DFT results

r2SCAN+rVV10 run on BaAl2Te4 [P4/nbm] finished: ρ = 4.75 g/cm3, energy relative to the most stable decomposition products = -70 meV per atom, cohesive energy = 3.88 eV per atom